SrBi2Nb2O9 [Cmc21], Bi on Nb's site; hybrid DFT (HSE06); transition level above valence band (0/-2) 2.07 eV; transition level below conduction band (0/-2) 1.57 eV